Simulation summary

Within r2SCAN, YAs2O4Cl [P4212] is found to have an effective mass of conduction electrons within the a–b plane of 1.8 m_0 and an electron effective mass along [001] of 1.3 m_0.